Crystal & System & Theory & *CO adsorption energy ΔE from r2SCAN [eV] \\
\hline
orthorhombic Pt$_3$Si & (0 1 0) face, slab: large & DFT (r2SCAN) & -1.877 \\